Simulation summary

1. CsCd4As3 (R-3m): r2SCAN+rVV10 solar absorptance of an opaque sample 63 %, T_lum (film thickness 10 nm) 48 %, energy width ΔE of the hyperbolic window 0.00 eV, average interband ε₂ between 800 and 2500 nm 3.5
2. Lu3CuSnSe7 (P63): PBEsol directionally averaged hole effective mass (harmonic mean) 0.578 m0
3. monoclinic Sr2CaWO6: r²SCAN minimum tungsten–oxygen bond distance d_min 1.93 Å, minimum calcium–oxygen bond distance d_min 2.29 Å, minimum strontium–oxygen bond distance d_min 2.50 Å
4. RbSr2BiO5 (Immm): r2SCAN shifted to the HSE06 gap refractive index for 589 nm light polarised parallel to the a-axis 1.94, refractive index for 589 nm light polarised parallel to the b-axis 1.93, nc(589 nm) 2.01
5. BiGaTeO6 (P312), V_Ga center, under the most favorable growth conditions for the defect: r2SCAN with HSE06 band edges (remark: further charges may be stable) formation energy (charge +1, Fermi level at VBM) 5.07 eV, formation energy (charge 0, Fermi level at VBM) 5.29 eV, formation energy (charge -1, Fermi level at VBM) 5.95 eV, formation energy (charge -2, Fermi level at VBM) 6.46 eV, formation energy (charge -3, Fermi level at VBM) 7.06 eV
6. Cs2KNpF6 (R-3m): r²SCAN magnetic moment 0.4 μB per atom
7. SrCa10Ag3 (Fm-3m): r²SCAN E_f -0.1 eV/atom
8. Cs2Ag2PaTe4 (C2/m), at 300 K: r2SCAN+rVV10 κL along a 0.61 W/m-K, κph ∥ b 0.61 W/m-K, phonon thermal conductivity parallel to c 0.44 W/m-K
9. ZnMnF5 (C2/c): r2SCAN+U (remark: without LO-TO splitting) highest Γ-point phonon frequency 642 1/cm
10. ordered ScGa0.75Al0.25 (Pmm2): r²SCAN elastic constant C44 48.9 GPa, elastic constant C55 42.5 GPa, elastic constant C66 86.4 GPa
11. CaF2 (Fm-3m), vacancy of Ca next to a vacancy of Ca: HSE06 (remark: the host may rearrange around v_Ca–v_Ca(-2)) Eb ((V_Ca-V_Ca)²⁻ formed from V_Ca⁻ + V_Ca⁻, positive = bound) 1.28 eV
12. MnCr(PO4)2 (P1): r2SCAN+U atomic volume 12 A^3/atom